Calculated properties

formula	symmetry	functional	volume of the conventional unit cell [Å³]	number of atoms in the cell
La3YAl8	P3m1	r2SCAN	263.4	12